* Rb5Li6B11O22 (C2, monoclinic): r2SCAN piezoelectric stress coefficient e33 maximized over crystal orientation 0.11 C/m2, maximum longitudinal piezoelectric strain constant 4.0 pC/N, highest longitudinal piezoelectric coefficient g 66.8 mV m/N, largest electromechanical coupling k_t² 0.2 %, highest e31,f under substrate clamping 0.27 C/m2, (e31,f²/ε)_max 1.2 GPa
* BaV3(BO3)4 (P1, triclinic): PBEsol+U piezoelectric stress coefficient e33 maximized over crystal orientation 1.01 C/m2, maximum longitudinal piezoelectric strain constant 6.3 pC/N, maximum shear piezoelectric coefficient d 13.9 pC/N, magnitude of dh 4.8 pC/N, highest longitudinal piezoelectric coefficient g 40.9 mV m/N, largest electromechanical coupling k_t² 3.1 %
* AgB2O4 (I-42d, tetragonal): r2SCAN and HSE06 piezoelectric stress coefficient e33 maximized over crystal orientation 0.16 C/m2, maximum longitudinal piezoelectric strain constant 1.0 pC/N, maximum shear piezoelectric coefficient d 2.3 pC/N, magnitude of dh 0.0 pC/N, highest longitudinal piezoelectric coefficient g 15.7 mV m/N, largest electromechanical coupling k_t² 0.1 %
* WSeS (P-6m2): r2SCAN+rVV10 and r2SCAN piezoelectric stress coefficient e33 maximized over crystal orientation 0.00 C/m2, maximum longitudinal piezoelectric strain constant 0.0 pC/N, maximum shear piezoelectric coefficient d 0.0 pC/N, magnitude of dh 0.0 pC/N, highest longitudinal piezoelectric coefficient g 0.1 mV m/N, largest electromechanical coupling k_t² 0.0 %
* BaSrMgAsP (Cmc2_1, orthorhombic): r2SCAN+rVV10 and r2SCAN piezoelectric stress coefficient e33 maximized over crystal orientation 0.48 C/m2, maximum longitudinal piezoelectric strain constant 13.4 pC/N, maximum shear piezoelectric coefficient d 22.0 pC/N, magnitude of dh 3.0 pC/N, highest longitudinal piezoelectric coefficient g 95.2 mV m/N, largest electromechanical coupling k_t² 2.9 %
* Hf2ON2 (P1, triclinic): r2SCAN piezoelectric stress coefficient e33 maximized over crystal orientation 0.28 C/m2, maximum longitudinal piezoelectric strain constant 1.2 pC/N, maximum shear piezoelectric coefficient d 2.2 pC/N, magnitude of dh 0.3 pC/N, highest longitudinal piezoelectric coefficient g 5.4 mV m/N, largest electromechanical coupling k_t² 0.1 %
* C9H20Br5N (I-4, tetragonal): r2SCAN+rVV10 and r2SCAN piezoelectric stress coefficient e33 maximized over crystal orientation 0.05 C/m2, magnitude of dh 0.0 pC/N, largest electromechanical coupling k_t² 0.3 %, highest e31,f under substrate clamping 0.07 C/m2, (e31,f²/ε)_max 0.11 GPa
* 2H-ZnSe: r2SCAN piezoelectric stress coefficient e33 maximized over crystal orientation 0.05 C/m2, maximum longitudinal piezoelectric strain constant 0.7 pC/N, maximum shear piezoelectric coefficient d 1.6 pC/N, magnitude of dh 0.6 pC/N, highest longitudinal piezoelectric coefficient g 9.1 mV m/N, largest electromechanical coupling k_t² 0.0 %
* MgScO(BO3) (Pmc2_1, orthorhombic): r2SCAN piezoelectric stress coefficient e33 maximized over crystal orientation 0.36 C/m2, maximum longitudinal piezoelectric strain constant 2.0 pC/N, maximum shear piezoelectric coefficient d 3.4 pC/N, magnitude of dh 0.4 pC/N, highest longitudinal piezoelectric coefficient g 21.1 mV m/N, largest electromechanical coupling k_t² 0.4 %
* ZnSnTeO6 (P321): r2SCAN piezoelectric stress coefficient e33 maximized over crystal orientation 0.14 C/m2, maximum longitudinal piezoelectric strain constant 1.2 pC/N, maximum shear piezoelectric coefficient d 3.5 pC/N, magnitude of dh 0.0 pC/N, highest longitudinal piezoelectric coefficient g 11.5 mV m/N, largest electromechanical coupling k_t² 0.1 %
* YCrO4 (I4_122, tetragonal): r2SCAN+U and HSE06 piezoelectric stress coefficient e33 maximized over crystal orientation 0.00 C/m2, maximum longitudinal piezoelectric strain constant 0.0 pC/N, maximum shear piezoelectric coefficient d 2.7 pC/N, magnitude of dh 0.0 pC/N, highest longitudinal piezoelectric coefficient g 0.0 mV m/N, largest electromechanical coupling k_t² 0.0 %
* BaAg2SnSe3S (P1): r2SCAN+rVV10 and r2SCAN piezoelectric stress coefficient e33 maximized over crystal orientation 0.24 C/m2, maximum longitudinal piezoelectric strain constant 7.7 pC/N, maximum shear piezoelectric coefficient d 13.1 pC/N, magnitude of dh 2.5 pC/N, highest longitudinal piezoelectric coefficient g 70.0 mV m/N, largest electromechanical coupling k_t² 1.0 %
* half-Heusler ScNiBi: r2SCAN piezoelectric stress coefficient e33 maximized over crystal orientation 0.14 C/m2, maximum longitudinal piezoelectric strain constant 1.2 pC/N, maximum shear piezoelectric coefficient d 2.1 pC/N, magnitude of dh 0.0 pC/N, highest longitudinal piezoelectric coefficient g 5.7 mV m/N, largest electromechanical coupling k_t² 0.1 %
* BaLaCuO4 (I4mm, tetragonal): r2SCAN and HSE06 piezoelectric stress coefficient e33 maximized over crystal orientation 1.98 C/m2, maximum longitudinal piezoelectric strain constant 18.7 pC/N, maximum shear piezoelectric coefficient d 17.1 pC/N, magnitude of dh 8.5 pC/N, highest longitudinal piezoelectric coefficient g 70.6 mV m/N, largest electromechanical coupling k_t² 9.9 %
* defect chalcopyrite CdAl2S4 (I-4, tetragonal): r2SCAN piezoelectric stress coefficient e33 maximized over crystal orientation 0.31 C/m2, maximum longitudinal piezoelectric strain constant 4.9 pC/N, maximum shear piezoelectric coefficient d 10.2 pC/N, magnitude of dh 0.0 pC/N, highest longitudinal piezoelectric coefficient g 70.9 mV m/N, largest electromechanical coupling k_t² 1.6 %
* CdS (R3m, rhombohedral): r2SCAN+rVV10 and r2SCAN piezoelectric stress coefficient e33 maximized over crystal orientation 0.46 C/m2, maximum longitudinal piezoelectric strain constant 10.0 pC/N, maximum shear piezoelectric coefficient d 15.9 pC/N, magnitude of dh 0.2 pC/N, highest longitudinal piezoelectric coefficient g 115 mV m/N, largest electromechanical coupling k_t² 2.8 %
* MnSnTeO6 (P321): r2SCAN+U and HSE06 piezoelectric stress coefficient e33 maximized over crystal orientation 0.07 C/m2, maximum longitudinal piezoelectric strain constant 0.5 pC/N, maximum shear piezoelectric coefficient d 1.7 pC/N, magnitude of dh 0.0 pC/N, highest longitudinal piezoelectric coefficient g 4.7 mV m/N, largest electromechanical coupling k_t² 0.0 %
* Ag2Al2SeS3 (C2): r2SCAN piezoelectric stress coefficient e33 maximized over crystal orientation 0.31 C/m2, maximum longitudinal piezoelectric strain constant 6.4 pC/N, maximum shear piezoelectric coefficient d 15.4 pC/N, magnitude of dh 0.2 pC/N, highest longitudinal piezoelectric coefficient g 87.5 mV m/N, largest electromechanical coupling k_t² 1.3 %
* Bi2CuMnO6 (C2): r2SCAN+U and HSE06 piezoelectric stress coefficient e33 maximized over crystal orientation 4.73 C/m2, maximum longitudinal piezoelectric strain constant 28.6 pC/N, maximum shear piezoelectric coefficient d 74.7 pC/N, magnitude of dh 11.4 pC/N, highest longitudinal piezoelectric coefficient g 52.7 mV m/N, largest electromechanical coupling k_t² 21.8 %
* AgBS2 (R3c, rhombohedral): r2SCAN piezoelectric stress coefficient e33 maximized over crystal orientation 0.12 C/m2, maximum longitudinal piezoelectric strain constant 10.0 pC/N, maximum shear piezoelectric coefficient d 12.0 pC/N, magnitude of dh 4.3 pC/N, highest longitudinal piezoelectric coefficient g 222 mV m/N, largest electromechanical coupling k_t² 1.2 %
* MoCr2Si6 (C222): r2SCAN piezoelectric stress coefficient e33 maximized over crystal orientation 0.25 C/m2, maximum longitudinal piezoelectric strain constant 0.8 pC/N, maximum shear piezoelectric coefficient d 3.9 pC/N, magnitude of dh 0.0 pC/N, highest longitudinal piezoelectric coefficient g 1.6 mV m/N, largest electromechanical coupling k_t² 0.0 %
* La2Mo2O9 (P1, triclinic): r2SCAN piezoelectric stress coefficient e33 maximized over crystal orientation 2.27 C/m2, largest electromechanical coupling k_t² 19.5 %, highest thickness-shear piezoelectric coupling K² 15.9 %, highest e31,f under substrate clamping 1.17 C/m2, (e31,f²/ε)_max 6.6 GPa
* AgBO2 (I-42d): r2SCAN piezoelectric stress coefficient e33 maximized over crystal orientation 0.04 C/m2, maximum longitudinal piezoelectric strain constant 0.1 pC/N, maximum shear piezoelectric coefficient d 1.8 pC/N, magnitude of dh 0.0 pC/N, highest longitudinal piezoelectric coefficient g 1.4 mV m/N, largest electromechanical coupling k_t² 0.0 %
* MgZnSnSe4 (I-4, tetragonal): r2SCAN+rVV10 and r2SCAN piezoelectric stress coefficient e33 maximized over crystal orientation 0.22 C/m2, maximum longitudinal piezoelectric strain constant 3.9 pC/N, maximum shear piezoelectric coefficient d 7.1 pC/N, magnitude of dh 0.0 pC/N, highest longitudinal piezoelectric coefficient g 47.7 mV m/N, largest electromechanical coupling k_t² 0.8 %